Calculations on B3 zinc oxide with Tersoff (force field) yield a volume of the unit cell (8 atoms) of 94.33 Å³.
Calculations on Mg4SnSiO8 [C2/m, no. 12] with SevenNet-0 (machine-learned potential) yield a cell volume (28 atoms) of 307.1 Å³.
With r²SCAN+D3(BJ), we obtain for SnTeS4 [P2/m, no. 10] a cell volume (Z = 1) of 142.9 Å³.
With r²SCAN, we obtain for alpha-tungsten(VI) oxide [P4/nmm, no. 129] a unit cell volume of 112.1 Å³ and a number of formula units Z of 2.
Calculations on SrAg2P [I-4m2] with optB88-vdW yield a unit cell volume of 197.9 Å³, a number of atoms in the cell of 8 and a volume per atom of 24.74 Å³.
With PET-MAD-S 1.6 (machine-learned potential), we obtain for HfRh3Ge2 [P63/mmc, no. 194] a cell volume of 182.1 Å³ and a number of atoms in the cell of 12.
Calculations on Pd8Cu2Sn [C2/m, no. 12] with r²SCAN yield a unit cell volume of 324.3 Å³, a number of formula units Z of 2 and a volume per atom of 14.74 Å³.
Calculations on Cd3HgSeTe3 [R3m, no. 160] with GGA-PBEsol yield a cell volume V (hexagonal axes) of 790.2 Å³, a number of formula units Z of 3 and a volume per atom of 32.93 Å³.